## Ta2V2C3 (space group R3m), on the lattice of Ta2Nb2C3
DFT (r2SCAN) results
remark: doubtful
phonon resistivity ρph perpendicular to c at T = 300 K: 181.8 micro-ohm cm
phonon-induced electrical resistivity in the c direction at 300 K: 229.1 micro-ohm cm
electron-phonon coupling strength λ: 0.931
electron mean free path at 300 K: 2.611 nm

## tetragonal RhIr₂ (space group I4/mmm, tetragonal), at the lattice parameters of RhCu₂
DFT (PBEsol) results
phonon resistivity ρph perpendicular to c at T = 300 K: 2.734 micro-ohm cm
phonon-induced electrical resistivity in the c direction at 300 K: 3.430 micro-ohm cm
electron-phonon coupling strength λ: 0.298
electron mean free path at 300 K: 13.67 nm

## hexagonal MoNiAs (space group P6̄2m, hexagonal)
DFT (r2SCAN) results
phonon resistivity ρph perpendicular to c at T = 300 K: 107.0 micro-ohm cm
phonon-induced electrical resistivity in the c direction at 300 K: 109.4 micro-ohm cm
electron-phonon coupling strength λ: 0.645
electron mean free path at 300 K: 2.386 nm

## tetragonal ordered W₀.₅Mo₀.₅Si₂ (space group P4/mmm, tetragonal)
DFT (r2SCAN) results
phonon resistivity ρph perpendicular to c at T = 300 K: 15.69 micro-ohm cm
phonon-induced electrical resistivity in the c direction at 300 K: 10.65 micro-ohm cm
electron-phonon coupling strength λ: 0.087
electron mean free path at 300 K: 42.32 nm

## tetragonal BaMg₂Au₂ (space group I4/mmm, tetragonal)
DFT (r2SCAN) results
phonon resistivity ρph perpendicular to c at T = 300 K: 13.05 micro-ohm cm
phonon-induced electrical resistivity in the c direction at 300 K: 20.55 micro-ohm cm
electron-phonon coupling strength λ: 0.284
electron mean free path at 300 K: 11.72 nm

## ScZrGa (space group P4/nmm)
DFT (r2SCAN) results
phonon resistivity ρph perpendicular to c at T = 300 K: 37.52 micro-ohm cm
phonon-induced electrical resistivity in the c direction at 300 K: 134.0 micro-ohm cm
electron-phonon coupling strength λ: 0.404
electron mean free path at 300 K: 4.013 nm

## Mo4Cu (space group I4/m)
DFT (r2SCAN) results
phonon resistivity ρph perpendicular to c at T = 300 K: 46.10 micro-ohm cm
phonon-induced electrical resistivity in the c direction at 300 K: 28.84 micro-ohm cm
electron-phonon coupling strength λ: 0.896
electron mean free path at 300 K: 2.825 nm

## hexagonal Pd₅In (space group P6̄2m, hexagonal)
DFT (r2SCAN) results
phonon resistivity ρph perpendicular to c at T = 300 K: 8.070 micro-ohm cm
phonon-induced electrical resistivity in the c direction at 300 K: 12.04 micro-ohm cm
electron-phonon coupling strength λ: 0.182
electron mean free path at 300 K: 16.49 nm

## β-MoGe2 (space group I4/mmm)
DFT (PBEsol) results
phonon resistivity ρph perpendicular to c at T = 300 K: 45.89 micro-ohm cm
phonon-induced electrical resistivity in the c direction at 300 K: 19.90 micro-ohm cm
electron-phonon coupling strength λ: 0.201
electron mean free path at 300 K: 11.89 nm
measured: MoGe2 (phase not stated): resistivity 153 μΩ cm

## tetragonal Ta₂Al₃ (space group P4/m, tetragonal)
DFT (r2SCAN) results
phonon resistivity ρph perpendicular to c at T = 300 K: 26.60 micro-ohm cm
phonon-induced electrical resistivity in the c direction at 300 K: 21.32 micro-ohm cm
electron-phonon coupling strength λ: 0.427
electron mean free path at 300 K: 6.213 nm

## BaZnGaSi2 (space group I-4m2)
DFT (r2SCAN) results
phonon resistivity ρph perpendicular to c at T = 300 K: 12.86 micro-ohm cm
phonon-induced electrical resistivity in the c direction at 300 K: 63.38 micro-ohm cm
electron-phonon coupling strength λ: 0.293
electron mean free path at 300 K: 13.92 nm

## tetragonal ZrCuAl₅ (space group P4/mmm, tetragonal)
DFT (r2SCAN) results
phonon resistivity ρph perpendicular to c at T = 300 K: 29.59 micro-ohm cm
phonon-induced electrical resistivity in the c direction at 300 K: 41.19 micro-ohm cm
electron-phonon coupling strength λ: 0.972
electron mean free path at 300 K: 3.894 nm

## tetragonal IrAlCu₂ (space group P4mm, tetragonal)
DFT (r2SCAN) results
phonon resistivity ρph perpendicular to c at T = 300 K: 6.735 micro-ohm cm
phonon-induced electrical resistivity in the c direction at 300 K: 16.54 micro-ohm cm
electron-phonon coupling strength λ: 0.196
electron mean free path at 300 K: 16.45 nm